DFT results

Formula; Space group; System; Method; Remark; Magnetic moment [μ_B/atom]
hexagonal Y4Cu3Ge5; P-6m2; -; r²SCAN; -; 0.0
rhombohedral Rh3S8; R-3; -; r²SCAN; -; 0.0
monoclinic TeS2; C2; -; r²SCAN; -; 0.0
ScMnCo2Si2; P21/m; -; r²SCAN; -; 0.0
BaAuSn; Pnma; -; GGA-PBE; -; 0.0
Cs2ZrI6; Fm-3m; -; GGA-PBE; -; 0.0
Y2Pt3Zn; P21/m; -; r²SCAN; -; 0.0
tetragonal NiRhAl2; P4/mmm; cell parameters taken from TiRhAl2; r²SCAN; -; 0.0
YbAl2C2; P-3m1; -; r²SCAN; the magnetic order is undecided; 0.0
monoclinic Ho2CrO6; P21/m; -; r²SCAN; 4f moments left out; 0.0
tetragonal InGa4BiSb4; I-4; -; r²SCAN+rVV10; -; 0.0
tetragonal Mo9H; I-4m2; -; r²SCAN; -; 0.0